Simulation summary

## Ca2Rh2SnSiN2 (space group #11)
HSE03 results
unit cell volume: 279.6 Å³
number of atoms in the cell: 16

## RhSi (space group #14)
revPBE results
unit cell volume: 108.7 Å³
number of atoms in the cell: 8

## Zr5Pb3C (space group #193)
GGA-PBE results
volume of the unit cell (Z = 2): 382.3 Å³
volume per atom: 21.24 Å³

## Ba4SrGa5Sn (space group #187)
r²SCAN results
unit cell volume (11 atoms): 333.9 Å³

## WC-type HfN
GGA-PBEsol results
cell volume V: 23.28 Å³
number of atoms in the cell: 2
volume per atom: 11.64 Å³

## GaAl3N4 (space group Cc)
GGA-PBEsol results
volume of the unit cell (32 atoms): 342.0 Å³
volume per atom: 10.69 Å³

## BiSbTe3 (space group #26)
GGA-PBE results
cell volume V (20 atoms): 738.4 Å³
volume per atom: 36.92 Å³

## MgHf4Al4C7 (space group #164)
r²SCAN results
unit cell volume: 190.2 Å³
number of formula units Z: 1

## RbNaH2 (space group #123)
PBE+SOC results
volume of the unit cell: 88.14 Å³
number of formula units Z: 1

## Zn2ScAl3O8 (space group R-3m)
GGA-PBEsol results
cell volume V (hexagonal axes, Z = 3): 421.2 Å³

## NiAl3 (space group R-3m)
MEAM (force field) results
cell volume V (hexagonal axes): 176.2 Å³
number of atoms in the cell: 12
volume per atom: 14.68 Å³

## zinc-blende CdS (space group F-43m)
SCAN results
cell volume V: 200.5 Å³
number of formula units Z: 4

## GaAlNP (space group #17)
PET-OMAD-S (machine-learned potential) results
volume of the unit cell: 120.6 Å³
number of atoms in the cell: 8

## InB3PSb3 (space group #25)
r²SCAN results
unit cell volume (8 atoms): 165.4 Å³

## MgLa2SnO6 (space group #148)
SevenNet-0 (machine-learned potential) results
cell volume (hexagonal axes): 397.6 Å³
number of formula units Z: 3

## Pt6Si2Ge (space group #174)
GGA-PBEsol results
unit cell volume: 131.6 Å³
number of formula units Z: 1

## TaSnS3Se (space group P3m1)
PBE+D3(BJ) results
volume of the conventional unit cell (6 atoms): 125.8 Å³

## Sc4AlN5 (space group C2/m)
PET-OMAD-S (machine-learned potential) results
unit-cell volume: 212.0 Å³
number of formula units Z: 2
volume per atom: 10.60 Å³

## VFeSb (space group #194)
GGA-PBEsol results
unit cell volume (6 atoms): 84.67 Å³

## SnGa4S7 (space group Pc)
MACE-MPA-0 (machine-learned potential) results
volume of the conventional unit cell: 591.9 Å³
number of formula units Z: 2

## AgHg3SbO6 (space group R-3c)
GGA-PBEsol results
cell volume V (hexagonal axes, Z = 6): 1003 Å³

## InGaO (space group #14)
r²SCAN results
unit-cell volume (Z = 16): 920.2 Å³

## BiAsS4 (space group #85)
HSE06+D3 results
volume of the unit cell (12 atoms): 278.0 Å³

## AuIrSe4 (space group P2/m)
r2SCAN+rVV10 results
volume of the unit cell (Z = 1): 129.4 Å³